Calculated properties

formula & space group & system & functional & cleaving energy [J m⁻²] \\
\hline
MgAl2H8 & P-3m1 & sheet, 3 layers & PET-MAD-S 1.6+D3(BJ) (machine-learned potential) & 0.43 \\